With r2SCAN+SOC, we obtain for holes in Ba(BrO₃)₂ (space group C2/c) (remark: The holes are so heavy that they may hop rather than move in bands, which the calculation assumes) a 300 K Seebeck coefficient when doped to 1e+18 carriers per cubic centimeter of 776 uV/K, a 300 K Seebeck coefficient when doped to 1e+19 carriers per cubic centimeter of 578 uV/K, a 300 K Seebeck coefficient when doped to 1e+20 carriers per cubic centimeter of 380 uV/K and a 300 K Seebeck coefficient when doped to 1e+21 carriers per cubic centimeter of 183 uV/K.
Calculations on CePdF₆ (space group P3̄1c) with DFT-r2SCAN yield a ΔE to next VB (same spin) of 0.00 eV.